Computed values

Calculations on HfZr3S8 (P1, #1) with MACE-MPA-0 (machine-learned potential) yield a unit cell volume of 244.2 Å³, a number of formula units Z of 1 and a volume per atom of 20.35 Å³. Calculations on InAs (Pa-3) with PET-MAD-S 1.6+D3(BJ) (machine-learned potential) yield a unit cell volume (Z = 8) of 409.6 Å³. With DFT (r2SCAN), we obtain for Ba3MgZn2Si3 (P-62m, #189) a unit cell volume of 252.5 Å³ and a number of formula units Z of 1. With r²SCAN+rVV10, we obtain for Ni4AlPSe4 (P-3m1) a unit cell volume of 348.2 Å³ and a number of atoms in the cell of 20. With r²SCAN+rVV10, we obtain for NaCl-type ScS a unit cell volume of 140.0 Å³ and a number of formula units Z of 4. With AM05, we obtain for Y2AuCuGe2 (P3m1, #156) a unit cell volume of 115.9 Å³ and a number of atoms in the cell of 6. Calculations on Pb2TiSnO6 (P4mm, #99) with DFT (PBEsol) yield a unit cell volume (Z = 1) of 130.3 Å³. Calculations on Sn2Be2SSe3 (P3m1, #156) with DFT (r2SCAN) yield a unit cell volume of 201.4 Å³ and a number of formula units Z of 1. With rev-vdW-DF2, we obtain for Sn5SSe2Te2 (I4mm) a unit cell volume of 581.4 Å³, a number of formula units Z of 2 and a volume per atom of 29.07 Å³. Calculations on Y2Zr2N3 (C2/m) with DFT (r2SCAN) yield a unit cell volume (14 atoms) of 216.9 Å³. With DFT (r2SCAN), we obtain for Yb5Co4Si14 (P21/c, #14) a unit cell volume (Z = 2) of 732.3 Å³. With r²SCAN+U, we obtain for Na3CoF6 (P21/c) a unit cell volume (20 atoms) of 243.0 Å³. With SevenNet-0 (machine-learned potential), we obtain for LuScO4 (Cm, #8) a unit cell volume of 138.2 Å³, a number of atoms in the cell of 12 and a volume per atom of 11.52 Å³. Calculations on BeCuP (P63mc, #186) with MS1 yield a unit cell volume (6 atoms) of 81.53 Å³ and a volume per atom of 13.59 Å³. Calculations on CdSnCu2O4 (Pmm2, #25) with DFT (r2SCAN) yield a unit cell volume (Z = 1) of 120.9 Å³. With DFT (r2SCAN), we obtain for Ca2ZnHfS5 (Cmc21) a unit cell volume of 770.4 Å³ and a number of atoms in the cell of 36. With r²SCAN+rVV10, we obtain for LaMg3As3 (R-3, #148) a unit cell volume (hexagonal axes, Z = 6) of 1073 Å³. Calculations on Ta2NbVN4 (Pmm2, #25) with rVV10 yield a unit cell volume (8 atoms) of 85.57 Å³. Calculations on SrCaVO4 (I4mm, #107) with DFT (LDA) yield a unit cell volume of 165.5 Å³ and a number of atoms in the cell of 14. With MACE-MPA-0 (machine-learned potential), we obtain for CaGaSnH (P3m1, #156) a unit cell volume (Z = 1) of 81.27 Å³ and a volume per atom of 20.32 Å³. With DFT (r2SCAN), we obtain for LuNiO3 (Pnma, #62) a unit cell volume (Z = 4) of 204.0 Å³ and a volume per atom of 10.20 Å³. With EAM (force field), we obtain for Fe4Pd4Ni (I4/mmm, #139) a unit cell volume (18 atoms) of 235.6 Å³. With DFT (r2SCAN), we obtain for Ca2Cu3 (P-3m1, #164) a unit cell volume (5 atoms) of 118.3 Å³ and a volume per atom of 23.65 Å³. With GFN1-xTB (tight binding), we obtain for SiGe (R-3m) a unit cell volume (hexagonal axes) of 276.4 Å³ and a number of atoms in the cell of 12. With N12, we obtain for zinc-blende GaN (F-43m, #216) a unit cell volume of 89.81 Å³ and a number of formula units Z of 4. With DFT (r2SCAN), we obtain for Y5Cu2Ag (I4/mcm, #140) a unit cell volume (Z = 4) of 795.8 Å³. With DFT (r2SCAN), we obtain for Ti2RuC (I4mm, #107) a unit cell volume (8 atoms) of 102.5 Å³. Calculations on Ni3Sn4 (C2/m) with SevenNet-l3i5 (machine-learned potential) yield a unit cell volume (14 atoms) of 255.2 Å³. Calculations on La3Nb2N6 (I4/mmm, #139) with DFT (PBE) yield a unit cell volume of 337.0 Å³ and a number of formula units Z of 2. Calculations on matlockite (PbClF) with hybrid DFT (HSE06) yield a unit cell volume (6 atoms) of 124.2 Å³. With DFT (r2SCAN), we obtain for Nb4VW3 (Pmmn, #59) a unit cell volume of 264.8 Å³ and a number of formula units Z of 2. With SevenNet-l3i5 (machine-learned potential), we obtain for VMoC (P3m1, #156) a unit cell volume of 35.70 Å³, a number of formula units Z of 1 and a volume per atom of 11.90 Å³.